full-Heusler Co<sub>2</sub>MnSb(1 1 0) slab, terminated by Co<sub>2</sub>MnSb over Co<sub>2</sub>MnSb / DFT (r2SCAN) / tensile surface stress averaged over directions: 2.3 N/m
C<sub>2</sub>H<sub>4</sub>LiNaO<sub>5</sub> in P-1 / r2SCAN+rVV10 / elastic constant (C44): 15.7 GPa / elastic constant (C55): 6.7 GPa / elastic constant (C66): 6.0 GPa / elastic constant (C14): -3.8 GPa / elastic constant (C15): 0.9 GPa / elastic constant (C16): -0.9 GPa
Zn<sub>2</sub>AlO<sub>2</sub>N in Cmc2<sub>1</sub>, In at the Zn position (InZn), in equilibrium with the competing phases the host would decompose into / r2SCAN with HSE06 band edges (remark: further charges may be stable) / formation energy with Fermi level at valence band top (charge +1): -1.44 eV / formation energy with Fermi level at valence band top (charge -1): 5.75 eV
Ca<sub>2</sub>BiFeO<sub>6</sub> in C2/m / r2SCAN+U / mean Bader charge (Ca): 1.62 e / mean Bader charge (Bi): 2.57 e / mean Bader charge (Fe): 1.96 e / mean Bader charge (O): -1.29 e
YNi<sub>3</sub>AuB in P6/mmm / DFT (r2SCAN) / interband ε2 (0.5 eV): 48 / interband ε2 (0.75 eV): 53 / interband ε2 (1 eV): 47 / interband ε2 (1.25 eV): 30 / interband ε2 (1.5 eV): 22 / interband ε2 (2 eV): 17
Pd4Pt4In in I4/mmm / DFT (r2SCAN) / electrons per atom (filled shells, Pd 4d): 9.3 / band centre from the Fermi level (filled shells, Pd 4d): -2.71 eV / electrons per atom (filled shells, Pt 5d): 9.0 / band centre from the Fermi level (filled shells, Pt 5d): -3.03 eV / electrons per atom (filled shells, In 5s): 1.0 / band centre from the Fermi level (filled shells, In 5s): -6.74 eV
Ba<sub>8</sub>Zr<sub>3</sub>Ta<sub>4</sub>O<sub>24</sub> in Cmmm, ion: Cu, by: interstitial, directions: 1 / r2SCAN (on a learned potential's structures, which DFT didn't relax again where its forces were small, with any size correction from that potential's own relaxations) / migration barrier for interstitial Cu along the easiest path: 3.82 eV
Sc<sub>3</sub>CrC<sub>4</sub> in P6<sub>3</sub>/mmc, double counting: fixed, bands: r2scan, kelvin: 600 / r2SCAN+DMFT at 600 K with a fixed double counting / magnetic ions' share of the states at the poorer edge of the gap by DMFT, taken as 0 if there is no gap or a wide band sets it: 0.00 %
GeSi<sub>2</sub>Se<sub>6</sub> in C2/c / r2SCAN+rVV10 shifted to the HSE06 gap / refractive index at 589 nm (at 15° from c): 2.76 / refractive index at 589 nm (along b): 2.88 / refractive index at 589 nm (at 12° from a): 3.00
Li<sub>3</sub>DySb<sub>2</sub> in P-3m1, Dy self-interstitial (Dy<sub>i</sub>), under the most favorable growth conditions for the defect / r2SCAN with HSE06 band edges / formation energy with Fermi level in mid gap: 1.63 eV
SrCoCdGa<sub>2</sub> in P4/mmm / DFT (LDA) / volume: 20.1 Å³ per atom
Cs2Cd(SeO3)2 in R-3m / DFT (r2SCAN) / electron density of states mass: 0.83 m_e / effective density of conduction states at 300 K: 1.9e+19 per cm³ / distance to the next conduction band: 0.83 eV / hole mass: 7.8 m_e / hole density of states mass: 25 m_e / effective density of valence states at 300 K: 3.1e+21 per cm³
MnTiO4 in I-4m2 / r2SCAN+U / other spins edge below the valence band top: 0.12 eV / other spins edge above the conduction band bottom: 1.74 eV
amorphous Al<sub>0.52</sub>Si<sub>0.48</sub>O<sub>1.74</sub> / r2SCAN+rVV10 (remark: a learned potential made the glass; this method failed its lab check; its conductivities tend to be low) / Allen-Feldman thermal conductivity (600 K): 1.28 W/(m K)
Ca1 In4 Sr1 Y2 in R-3m / DFT (r2SCAN) / states at the Fermi level: 0.50 per eV per atom
Rb3La3PaS8 in R-3m / r2SCAN+rVV10 / net moment: 0.07 μB per atom
HfIr<sub>3</sub>Ga<sub>2</sub> in P4/mmm / DFT (r2SCAN) / energy of formation: -0.68 eV per atom
wurtzite ZnO in P63mc, Li on Zn's site next to Na on Zn's site / PBE0 (remark: a level of Li_Zn(0) may be missing; Li_Zn probably holds its hole too weakly here; a level of Na_Zn may be missing) / binding energy (positive if they attract) (Li_Zn(0) + Na_Zn(-1) → Li_Zn–Na_Zn(-1)): 0.40 eV
CaMg2Ti2O7 in Imm2, La substituting for Ca, 1 in 4 / r2SCAN+D3(BJ) / computed widest gap near the Fermi level: 2.617 eV / computed gap between filled and empty levels: 0.000 eV
Ba<sub>2</sub>Ti<sub>2</sub>GeO<sub>8</sub> in Cmm2 / DFT (r2SCAN) (remark: without LO-TO splitting) / top optical phonon: 904 cm⁻¹
Ca<sub>2</sub>CuO<sub>2</sub>F<sub>2</sub> in I4/mmm / DFT (r2SCAN) / bulk over shear modulus: 1.96 / longitudinal sound speed: 6.91 km/s / transverse sound speed: 3.81 km/s / mean sound speed: 4.24 km/s / Debye temperature: 546 K / minimum lattice thermal conductivity: 1.5 W/(m K)
NaAg<sub>2</sub>Cl<sub>4</sub> in Imma / r2SCAN+rVV10 / width of hyperbolic range: 0.18 eV / mean interband ε2 from 800 to 2500 nm: 4.1
TiCoRhSi in Cmme, (1,1) superlattice / PET-OMat-S (machine-learned potential) / energy of formation: -0.74 eV per atom
Mg<sub>2</sub>Ni<sub>2</sub>Ga in Immm / DFT (r2SCAN) / reflectance (450 nm): 50 % / reflectance (550 nm): 57 % / reflectance (633 nm): 56 % / reflectance (650 nm): 56 %
BiVSe<sub>4</sub> in Pnna / hybrid DFT (HSE06) / computed band gap: 0.00 eV
YRu<sub>2</sub>Al<sub>10</sub> in Cmcm / DFT (r2SCAN) / reflectance (450 nm): 57 % / reflectance (550 nm): 59 % / reflectance (633 nm): 59 % / reflectance (650 nm): 58 %
LiAgCuAlSe<sub>4</sub> in I-4 / r2SCAN+rVV10 / width of the clear window above the lowest plasmon: 0.00 eV / width of the hyperbolic range of photon energy: 0.00 eV / chroma C*: 22 / lightness L*: 38 / redness a*: 21 / yellowness b*: 5
LaCu<sub>2</sub>GaGe in P4/nmm / DFT (r2SCAN) / interband ε2 (0.5 eV): 64 / interband ε2 (0.75 eV): 31 / interband ε2 (1 eV): 23 / interband ε2 (1.25 eV): 16 / interband ε2 (1.5 eV): 13 / interband ε2 (2 eV): 14
beta-gallium oxide in C2/m, C-Li pair (CO–LiGa) / hybrid DFT (HSE06) (remark: C_O–Li_Ga(-1) has rearranged away from the named sites; C_O–Li_Ga(-2) has rearranged away from the named sites) / transition level above valence band (-1/-2): 3.66 eV / transition level below conduction band (-1/-2): 0.52 eV
platinum disulfide (PtS<sub>2</sub>) in P6<sub>3</sub>mc / r2SCAN+rVV10 and r2SCAN / electron Frohlich coupling: 0.057 / electron polaron binding: 2.3 meV / electron polaron mass: 0.33 m_e / hole Frohlich coupling: 0.195 / hole polaron binding: 7.9 meV / hole polaron mass: 2.2 m_e
antimony sulfobromide (SbSBr) in Pnma, valence-band holes / r2SCAN with spin–orbit coupling / highest power factor over relaxation time (with a coefficient of at least 100 microvolt per K, 300 K): 11 ×10¹⁰ W/(m K² s)
Sc<sub>3</sub>Zn in P6<sub>3</sub>/mmc / DFT (r2SCAN) / computed band gap: 0.00 eV